With DFT (r2SCAN), we obtain for Ni4V3Si4 [Immm, no. 71] a bulk modulus of 174 GPa. With DFT (r2SCAN), we obtain for CaSc2H7 [I4/mmm] a bulk modulus of 82 GPa. Calculations on TaGaO4 [Cmmm, no. 65] with DFT (r2SCAN) yield a bulk modulus of 219 GPa. Calculations on elpasolite CrNaK2F6 with r²SCAN+U yield a bulk modulus of 52 GPa. Calculations on PtLu2C [Cmcm, no. 63] with r²SCAN+rVV10 yield a bulk modulus of 129 GPa. Calculations on ScZnGa [P-6m2] with DFT (r2SCAN) yield a bulk modulus of 91 GPa. Calculations on GeI2 [P63mc, no. 186] with r²SCAN+rVV10 yield a bulk modulus of 18 GPa. With DFT (r2SCAN), we obtain for Zn2AgMgBa2 [Ibam, no. 72] a bulk modulus of 24 GPa. With DFT (r2SCAN), we obtain for NiGd6Te2 [P-62m, no. 189] a bulk modulus of 57 GPa. With DFT (r2SCAN), we obtain for Al2NiLa8 [C2/m, no. 12] a bulk modulus of 42 GPa. With DFT (r2SCAN), we obtain for MgB4O7 [Cmcm] a bulk modulus of 221 GPa. With PET-OMat-S (machine-learned potential), we obtain for Ba2TeCl2 [P-3m1, no. 164] a bulk modulus of 28 GPa. Calculations on Ga2Ag2Y [I4/mmm, no. 139] (with the lattice vectors of YAg2Si2) with DFT (r2SCAN) yield a bulk modulus of 121 GPa. With DFT (r2SCAN), we obtain for Au3AgBa2 [Fmmm, no. 69] a bulk modulus of 48 GPa. Calculations on Zr4BN3 [Pm-3m] with r²SCAN+rVV10 yield a bulk modulus of 238 GPa. With DFT (r2SCAN), we obtain for Ta2Zn4O9 [P-3c1, no. 165] a bulk modulus of 178 GPa.